Calculated properties

compound	symmetry	system	theory	calculated electronic gap between occupied and empty levels [eV]
Y8CuAs3Te4	R-3m	tellurium-site phosphorus (site 1 of 2), substitution level 1/8	LDA (VWN)	0.000